First-principles data

- Ca3La3Sb4 (space group I4mm): r2SCAN density ρ 5.10 g/cc, crystal binding energy relative to isolated atoms 4.06 eV per atom
- Cr7O12 (space group P1, no. 1): r²SCAN+U density ρ 4.88 g/cc, total density of states (TDOS) at E_F 0.296 per eV per atom
- CdMnCrO4 (space group P4122): r²SCAN+U density ρ 5.77 g/cc, signed distance to the hull of all other phases (positive above) 19 meV/atom
- BaAg2Ge2 (space group I4/mmm): PBEsol density ρ 7.48 g/cc, total density of states (TDOS) at E_F 0.35 per eV per atom
- Rb2Pt (space group Fm-3m): r²SCAN+rVV10 density ρ 5.19 g/cc, signed distance to the hull of all other phases (positive above) 157 meV/atom, crystal binding energy relative to isolated atoms 2.55 eV per atom
- AgWO3(OH)·H2O (space group P21): r²SCAN+rVV10 density ρ 6.32 g/cc, signed distance to the hull of all other phases (positive above) 36 meV/atom, crystal binding energy relative to isolated atoms 4.70 eV per atom
- RuMn2Br7 (space group P2/c, no. 13): r²SCAN+U+rVV10 density ρ 4.78 g/cc, signed distance to the hull of all other phases (positive above) 12 meV/atom
- Ta2WMo3P2 (space group Fmm2): r2SCAN density ρ 12.38 g/cc, signed distance to the hull of all other phases (positive above) 51 meV/atom, crystal binding energy relative to isolated atoms 6.41 eV per atom, total density of states (TDOS) at E_F 0.30 per eV per atom
- lithium metaborate (space group Cmc2_1, no. 36): r2SCAN density ρ 2.17 g/cc, signed distance to the hull of all other phases (positive above) 21 meV/atom, crystal binding energy relative to isolated atoms 5.90 eV per atom [experiment: LiBO2 (P21/c): density = 2.18 g/cm³]
- Na5EuO4 (space group P-42m): r2SCAN density ρ 3.51 g/cc, signed distance to the hull of all other phases (positive above) 189 meV/atom, crystal binding energy relative to isolated atoms 3.55 eV per atom
- Mo2NH (space group P6_3/mmc, no. 194), without spin polarization: r2SCAN density ρ 9.25 g/cc, crystal binding energy relative to isolated atoms 4.95 eV per atom, total density of states (TDOS) at E_F 0.27 per eV per atom
- BaO (space group P63/mmc): r2SCAN density ρ 5.12 g/cc, signed distance to the hull of all other phases (positive above) 42 meV/atom, crystal binding energy relative to isolated atoms 5.16 eV per atom [experiment: BaO (Fm-3m): cohesive energy = 233.3 kcal/mol; BaO (halite, Fm-3m): density = 6.09 g/cm³ (calculated from molar volume)]
- Al4Na3KSi4O16 (space group I-4, no. 82): r2SCAN density ρ 2.50 g/cc, signed distance to the hull of all other phases (positive above) 27 meV/atom, crystal binding energy relative to isolated atoms 5.92 eV per atom [experiment: Al4Na3KSi4O16 (nepheline, hexagonal, P63): density = 2.571 g/cm³ (298 K, bulk density of the crystal)]
- TlLiK2Cl6 (space group Fm-3m, no. 225): r²SCAN+rVV10 density ρ 3.22 g/cc, signed distance to the hull of all other phases (positive above) 31 meV/atom, crystal binding energy relative to isolated atoms 3.09 eV per atom
- CrPdNaF6 (space group P4_2nm, no. 102): r²SCAN+U density ρ 4.25 g/cc
- cesium strontium iodide (space group Cmcm, no. 63): r²SCAN+rVV10 density ρ 4.29 g/cc, signed distance to the hull of all other phases (positive above) 0 meV/atom, crystal binding energy relative to isolated atoms 3.33 eV per atom [experiment: CsSrI3 (Cmcm): density = 4.25 g/cm³ (single crystal, Eu-doped)]
- NbCuLi2Se4 (space group P-42m, no. 111): r2SCAN density ρ 3.65 g/cc, signed distance to the hull of all other phases (positive above) 13 meV/atom, crystal binding energy relative to isolated atoms 3.93 eV per atom
- iron trihydroxide (space group Cc, no. 9): r²SCAN+U+rVV10 density ρ 3.42 g/cc, signed distance to the hull of all other phases (positive above) 18 meV/atom [experiment: Fe(OH)3 (phase not stated): density = 3.12 g/cm³]
- Heusler LuPd2Pb (space group Fm-3m): r2SCAN density ρ 12.72 g/cc, signed distance to the hull of all other phases (positive above) 15 meV/atom, crystal binding energy relative to isolated atoms 4.54 eV per atom, total density of states (TDOS) at E_F 0.42 per eV per atom
- AlCuRh2 (space group P4/mmm, no. 123): PBEsol density ρ 9.602 g/cc, average distance from each atom to its closest neighbor 2.553 Å, length of lattice vector a 4.165 Å, c-axis lattice parameter 2.955 Å, average Rh-site bond length (12 nearest neighbors) 2.684 Å
- FeVO3(OH) (space group P21/c): r²SCAN+U density ρ 4.20 g/cc, signed distance to the hull of all other phases (positive above) 24 meV/atom
- In4Rb (space group I4/mmm, no. 139): r2SCAN density ρ 5.84 g/cc, crystal binding energy relative to isolated atoms 2.31 eV per atom, total density of states (TDOS) at E_F 0.278 per eV per atom
- K2CoVO5H (space group Cc, no. 9): r²SCAN+U density ρ 2.90 g/cc, signed distance to the hull of all other phases (positive above) 28 meV/atom
- NbMnI4Cl2 (space group C2, no. 5): r²SCAN+U+rVV10 density ρ 4.50 g/cc, signed distance to the hull of all other phases (positive above) 54 meV/atom
- Fe2Na4O5 (space group C2/m, no. 12): r2SCAN density ρ 3.09 g/cc, signed distance to the hull of all other phases (positive above) 134 meV/atom, crystal binding energy relative to isolated atoms 4.11 eV per atom
- OsWV2 (space group Fm-3m, no. 225): r2SCAN density ρ 14.19 g/cc, signed distance to the hull of all other phases (positive above) 20 meV/atom, crystal binding energy relative to isolated atoms 6.66 eV per atom, total density of states (TDOS) at E_F 0.46 per eV per atom
- CsCl-type IrGa (space group Pm-3m): r2SCAN density ρ 15.66 g/cc, signed distance to the hull of all other phases (positive above) 10 meV/atom, total density of states (TDOS) at E_F 0.27 per eV per atom
- Al6Th2Tb (space group P6/mmm, no. 191): r2SCAN density ρ 6.27 g/cc, signed distance to the hull of all other phases (positive above) 34 meV/atom, total density of states (TDOS) at E_F 0.37 per eV per atom
- Rb2ReI2Br4 (space group I4/m): r²SCAN+rVV10 density ρ 4.98 g/cc, signed distance to the hull of all other phases (positive above) 9 meV/atom, crystal binding energy relative to isolated atoms 3.14 eV per atom
- GaTc2Ti (space group Fm-3m, no. 225): r2SCAN density ρ 9.06 g/cc, signed distance to the hull of all other phases (positive above) 189 meV/atom, crystal binding energy relative to isolated atoms 5.32 eV per atom, total density of states (TDOS) at E_F 1.12 per eV per atom
- FeMnSe2 (space group P-4m2, no. 115): r2SCAN density ρ 4.73 g/cc, signed distance to the hull of all other phases (positive above) 84 meV/atom, crystal binding energy relative to isolated atoms 3.83 eV per atom
- Al3Tc2 (space group P-3m1, no. 164): r²SCAN+rVV10 density ρ 5.62 g/cc, signed distance to the hull of all other phases (positive above) 349 meV/atom, crystal binding energy relative to isolated atoms 5.05 eV per atom, total density of states (TDOS) at E_F 0.78 per eV per atom [experiment: density = 6.022 g/cm³ (X-ray)]